1. hexagonal Ga₂Sr (P6/mmm): DFT (r2SCAN) line resistivity at 8 nm linewidth and 300 K (square cross-section, r2SCAN) 39.1 μΩ-cm
2. orthorhombic CoReSi (Cmcm): DFT (r2SCAN) volume per atom 12 Å³/atom
3. In2IBr (Pmma): DFT (r2SCAN) effective hole mass mh* along the direction of largest mass 3.08 m₀, energy separation to the next band at the valence band maximum 0.20 eV, minimum energy separation to the next conduction band for states near the CBM 0.68 eV, minimum energy spacing between the highest and second-highest valence bands near the band edge 0.13 eV, energy separation between the CBM and the opposite-spin conduction band edge 0.00 eV, depth of the highest opposite-spin valence state below the valence band maximum 0.00 eV
4. cubic CrCsI₃ (Pm3̄m): r2SCAN+rVV10 theoretical density 5.06 g/cc, E_hull (compound itself excluded from the hull) 12 meV/atom, cohesive energy per atom 2.86 eV atom⁻¹, DOS at EF 0.17 per eV per atom
5. monoclinic LuRb₃Ge₃O₉ (C2): DFT (r2SCAN) clamped-ion dielectric permittivity ε(∞) 2.74, lowest optical phonon frequency at Γ -97 cm⁻¹, highest Γ-point phonon frequency including LO–TO splitting 881 cm⁻¹
6. cubic SrCl₂, (001) biaxial strain, ε∥ = +3%, ε⊥ = 0: GW (G0W0@LDA) calculated Eg^dir 7.728 eV; vs expt.: unstrained SrCl2 (Fm-3m): band gap 7.5 eV
7. Cu3Au-type Pt₃Sc, under uniaxial strain of +4.5% in the [001] direction, other dimensions fixed: DFT-PBEsol lowest optical phonon frequency at Γ (imaginary shown as negative) 105.3 cm⁻¹, phonon-induced electrical resistivity parallel to the basal plane at 300 K 19.54 μΩ-cm, phonon-induced electrical resistivity in the c direction at 300 K 19.87 μΩ-cm, total EPC strength λ 0.348, electron mean free path at 300 K 7.301 nm
8. hexagonal Zn₃SrO₄ (P6₃mc): DFT (r2SCAN) calculated minimum direct band gap 1.73 eV
9. LaRh3Si2 (P6/mmm): DFT-PBEsol E_f -1.1 eV atom⁻¹
10. monoclinic TiNi₂S₄ (C2/m): DFT (r2SCAN) max. atomic moment 1.18 μB, Js 0.00 T, unsigned degree of spin polarisation at EF 0.0 %, min(E_non-FM) − EFM -93 meV per magnetic atom
11. BaSr2Br6 (P-31m): r2SCAN+rVV10 theoretical density 3.72 g/cc, E_hull (compound itself excluded from the hull) 84 meV/atom, cohesive energy per atom 4.05 eV atom⁻¹
12. trigonal PdAg₂Cl₆ (P3̄1m): DFT (r2SCAN) theoretical density 3.76 g/cc, cohesive energy per atom 2.56 eV atom⁻¹